First-principles data

tetragonal TaCs3O8 (I-42m, #121) was studied in r²SCAN, where its conventional cell volume (Z = 2) equals 459.2 Å³. Within MACE-MPA-0 (machine-learned potential), triclinic WSnLi8O8 (P-1, #2) is found to have a volume of the conventional unit cell (18 atoms) of 209.2 Å³ and a volume per atom of 11.62 Å³. Within HISS, Y3CuSe6 (P-1) is found to have a volume of the conventional unit cell (10 atoms) of 251.7 Å³ and a volume per atom of 25.17 Å³. Within SevenNet-l3i5 (machine-learned potential), monoclinic Ni2PdZrSi4 (Pm, #6) is found to have a unit cell volume of 113.2 Å³, a number of atoms in the cell of 8 and a volume per atom of 14.15 Å³. Within HSE, TiTaNbAl5 (P4/mmm) is found to have a unit cell volume (8 atoms) of 128.8 Å³ and a volume per atom of 16.09 Å³. Within PET-OMat-S (machine-learned potential), hexagonal NbSrB4 (P6/mmm, #191) is found to have a volume of the conventional unit cell of 67.52 Å³, a number of atoms in the cell of 6 and a volume per atom of 11.25 Å³. Within GGA-PBEsol, tetragonal Co12La (I4/mmm, #139) is found to have a unit cell volume of 312.2 Å³ and a number of formula units Z of 2. Within optPBE-vdW, CsKTeBr4I2 (I-4m2) is found to have a cell volume (18 atoms) of 716.4 Å³. Within SOGGA, tetragonal InAuHf2 (I4/mmm, #139) is found to have a unit-cell volume (8 atoms) of 154.6 Å³ and a volume per atom of 19.33 Å³. rhombohedral VSr3AsO8 (R3m, #160) was studied in rev-vdW-DF2, where its cell volume V (hexagonal axes) equals 551.1 Å³, its number of atoms in the cell equals 39 and its volume per atom equals 14.13 Å³. half-Heusler FeNiSb was studied in AM05 (remark: not the ground state), where its unit cell volume (Z = 4) equals 190.6 Å³. tetragonal Zn4Pt5Mn (P4/mmm, #123) was studied in rVV10, where its unit-cell volume equals 150.2 Å³, its number of formula units Z equals 1 and its volume per atom equals 15.02 Å³. Within r²SCAN, monoclinic Sc3SeS3 (Cm, #8) is found to have a cell volume (Z = 2) of 295.1 Å³ and a volume per atom of 21.08 Å³. tetragonal ordered Pd2PtAl0.5In0.5 (I4/mmm, #139) was studied in r²SCAN, where its conventional cell volume (16 atoms) equals 245.4 Å³ and its volume per atom equals 15.33 Å³. rhombohedral ordered In0.8Ga0.2As0.6Sb0.4 (R3m, #160) was studied in GGA-PBEsol, where its conventional cell volume (hexagonal axes) equals 888.8 Å³, its number of atoms in the cell equals 30 and its volume per atom equals 29.63 Å³. Within MACE-MPA-0 (machine-learned potential), orthorhombic ordered Hf0.5Zr0.5VSi2 (Pmm2, #25) is found to have a unit cell volume (8 atoms) of 125.3 Å³ and a volume per atom of 15.66 Å³. Within r²SCAN+rVV10, tetragonal SnIn2CdP4 (I-42m, #121) is found to have a volume of the conventional unit cell (16 atoms) of 405.6 Å³. Within GGA-PBEsol, tetragonal Bi3Hg4K (P4/mmm, #123) is found to have a conventional cell volume of 252.1 Å³ and a number of atoms in the cell of 8. La4GaAsSe2 (P2/m) was studied in r²SCAN+rVV10, where its volume of the unit cell equals 234.8 Å³ and its number of atoms in the cell equals 8. Ba2TiZrO6 (P4/mmm) was studied in MACE-MPA-0 (machine-learned potential), where its conventional cell volume equals 142.4 Å³ and its number of formula units Z equals 1. Within r²SCAN, monoclinic CdZnMg4O6 (C2/m, #12) is found to have a unit-cell volume of 240.7 Å³ and a number of atoms in the cell of 24. Sc3WN5 (C2/m) was studied in r²SCAN, where its unit cell volume equals 437.8 Å³, its number of atoms in the cell equals 36 and its volume per atom equals 12.16 Å³. tetragonal ScBaTe2F (P4/mmm, #123) was studied in DFT-LDA, where its cell volume V (5 atoms) equals 132.3 Å³. tetragonal Zn2CoTa (P4mm, #99) was studied in r²SCAN, where its conventional cell volume equals 56.20 Å³, its number of atoms in the cell equals 4 and its volume per atom equals 14.05 Å³.